DFT results

Ta-Nb-O glass (cation ratio Ta:Nb = 55:45) was studied in r2SCAN+rVV10 (remark: a learned potential made the glass; the cells have voids), where its mean Born charge (Nb) equals 6.22 e, its mean Born charge (O) equals -2.51 e and its mean Born charge (Ta) equals 6.24 e. Within r2SCAN+rVV10, Hf-Ti-O glass (cation ratio Hf:Ti = 73:27) (remark: a learned potential made the glass) is found to have a mean Born charge (Hf) of 5.16 e, a mean Born charge (O) of -2.52 e and a mean Born charge (Ti) of 4.74 e. niobium silicon titanium oxide glass (Si/(Nb+Si+Ti) = 0.35, Ti/(Nb+Si+Ti) = 0.07) was studied in r2SCAN+rVV10 (remark: a learned potential made the glass), where its mean Born charge (Nb) equals 5.74 e, its mean Born charge (O) equals -2.18 e, its mean Born charge (Si) equals 3.85 e and its mean Born charge (Ti) equals 4.64 e. silicon magnesium oxide glass (Mg/(Si+Mg) = 0.44) was studied in r2SCAN+rVV10 (remark: a learned potential made the glass), where its mean Born charge (Mg) equals 2.05 e, its mean Born charge (O) equals -1.69 e and its mean Born charge (Si) equals 3.09 e. Within r2SCAN+rVV10, Se-Ge-Ga glass (28 at.% Ge and 19 at.% Ga, balance Se) (remark: a learned potential made the glass) is found to have a mean Born charge (Ga) of 2.52 e, a mean Born charge (Ge) of 1.93 e and a mean Born charge (Se) of -1.94 e. Ti-Zr-O glass (cation ratio Ti:Zr = 56:44) was studied in r2SCAN+rVV10 (remark: a learned potential made the glass), where its mean Born charge (O) equals -2.62 e, its mean Born charge (Ti) equals 5.07 e and its mean Born charge (Zr) equals 5.49 e. indium silicon magnesium zinc oxide glass (Si/(In+Si+Mg+Zn) = 0.3, Mg/(In+Si+Mg+Zn) = 0.14, Zn/(In+Si+Mg+Zn) = 0.14) was studied in r2SCAN+rVV10 (remark: a learned potential made the glass), where its mean Born charge (In) equals 3.16 e, its mean Born charge (Mg) equals 2.07 e, its mean Born charge (O) equals -1.90 e, its mean Born charge (Si) equals 3.19 e and its mean Born charge (Zn) equals 2.11 e. amorphous Si28Te72 was studied in r2SCAN+rVV10 (remark: a learned potential made the glass), where its mean Born charge (Si) equals 1.80 e and its mean Born charge (Te) equals -0.70 e. aluminum hafnium zirconium lanthanum oxide glass (Hf/(Al+Hf+Zr+La) = 0.1, Zr/(Al+Hf+Zr+La) = 0.1, La/(Al+Hf+Zr+La) = 0.05) was studied in r2SCAN+rVV10 (remark: a learned potential made the glass), where its mean Born charge (Al) equals 2.82 e, its mean Born charge (Hf) equals 4.66 e, its mean Born charge (La) equals 4.02 e, its mean Born charge (O) equals -2.03 e and its mean Born charge (Zr) equals 4.59 e. LaMgON glass (32.7 at.% La, 10.9 at.% Mg, 49 at.% O and 7.3 at.% N) was studied in r2SCAN+rVV10 (remark: a learned potential made the glass), where its mean Born charge (La) equals 3.97 e, its mean Born charge (Mg) equals 1.90 e, its mean Born charge (N) equals -3.14 e and its mean Born charge (O) equals -2.60 e. IZO glass (In:Zn = 66:34) was studied in r2SCAN+rVV10 (remark: a learned potential made the glass), where its mean Born charge (In) equals 3.20 e, its mean Born charge (O) equals -2.13 e and its mean Born charge (Zn) equals 2.12 e. hafnium zirconium lutetium aluminum oxide glass (Zr/(Hf+Zr+Lu+Al) = 0.11, Lu/(Hf+Zr+Lu+Al) = 0.1, Al/(Hf+Zr+Lu+Al) = 0.08) was studied in r2SCAN+rVV10 (remark: a learned potential made the glass), where its mean Born charge (Al) equals 2.93 e, its mean Born charge (Hf) equals 4.96 e, its mean Born charge (Lu) equals 3.83 e, its mean Born charge (O) equals -2.45 e and its mean Born charge (Zr) equals 5.03 e. Within r2SCAN+rVV10, Se-S-As glass (29 at.% S and 13 at.% As, balance Se) (remark: a learned potential made the glass) is found to have a mean Born charge (As) of 1.67 e, a mean Born charge (S) of -0.50 e and a mean Born charge (Se) of -0.14 e. Within r2SCAN+rVV10, zinc tin magnesium oxide glass (Sn/(Zn+Sn+Mg) = 0.39, Mg/(Zn+Sn+Mg) = 0.21) (remark: a learned potential made the glass) is found to have a mean Born charge (Mg) of 2.10 e, a mean Born charge (O) of -2.03 e, a mean Born charge (Sn) of 3.88 e and a mean Born charge (Zn) of 2.17 e. Within r2SCAN+rVV10, amorphous Bi63Pb24Zn13 oxide (remark: a learned potential made the glass; the cells have voids) is found to have a mean Born charge (Bi) of 3.68 e, a mean Born charge (O) of -2.48 e, a mean Born charge (Pb) of 2.80 e and a mean Born charge (Zn) of 2.14 e. Within r2SCAN+rVV10, Sb-Se-Ge glass (47 at.% Se and 5 at.% Ge, balance Sb) (remark: a learned potential made the glass) is found to have a mean Born charge (Ge) of 2.30 e, a mean Born charge (Sb) of 2.00 e and a mean Born charge (Se) of -2.30 e. Within r2SCAN+rVV10, hafnium titanium aluminum oxide glass (Ti/(Hf+Ti+Al) = 0.29, Al/(Hf+Ti+Al) = 0.22) (remark: a learned potential made the glass) is found to have a mean Born charge (Al) of 3.14 e, a mean Born charge (Hf) of 5.07 e, a mean Born charge (O) of -2.40 e and a mean Born charge (Ti) of 4.71 e. Within r2SCAN+rVV10, aluminum hafnium oxide glass (Al0.76Hf0.24O1.62) (remark: a learned potential made the glass) is found to have a mean Born charge (Al) of 2.85 e, a mean Born charge (Hf) of 4.61 e and a mean Born charge (O) of -2.02 e. Within r2SCAN+rVV10, Se-S-Ge glass (32 at.% S and 5 at.% Ge, balance Se) (remark: a learned potential made the glass) is found to have a mean Born charge (Ge) of 2.40 e, a mean Born charge (S) of -0.34 e and a mean Born charge (Se) of -0.02 e. SiAlON glass (32.1 at.% Si, 9 at.% Al, 21.2 at.% O and 37.7 at.% N) was studied in r2SCAN+rVV10 (remark: a learned potential made the glass), where its mean Born charge (Al) equals 2.79 e, its mean Born charge (N) equals -2.31 e, its mean Born charge (O) equals -1.95 e and its mean Born charge (Si) equals 3.23 e. Within r2SCAN+rVV10, Zr-Si-Te-O glass (cation ratio Zr:Si:Te = 32:17:51) (remark: a learned potential made the glass) is found to have a mean Born charge (O) of -2.20 e, a mean Born charge (Si) of 3.79 e, a mean Born charge (Te) of 4.09 e and a mean Born charge (Zr) of 5.18 e. Within r2SCAN+rVV10, HZO glass (Hf:Zr = 84:16) (remark: a learned potential made the glass) is found to have a mean Born charge (Hf) of 5.04 e, a mean Born charge (O) of -2.52 e and a mean Born charge (Zr) of 5.04 e. Within r2SCAN+rVV10, Se-Ge-Te glass (25 at.% Ge and 15 at.% Te, balance Se) (remark: a learned potential made the glass) is found to have a mean Born charge (Ge) of 2.40 e, a mean Born charge (Se) of -1.08 e and a mean Born charge (Te) of 0.42 e. Within r2SCAN+rVV10, gallium tin oxide glass (Sn/(Ga+Sn) = 0.41) (remark: a learned potential made the glass) is found to have a mean Born charge (Ga) of 3.06 e, a mean Born charge (O) of -2.03 e and a mean Born charge (Sn) of 4.06 e.